DFT (PBEsol) predicts that the (100) facet of MnZn2N3 (Cmc21, No. 36) (14.1 Å thin film) (remark: not the ground state) has a magnetic moment of 0.29 μB/atom.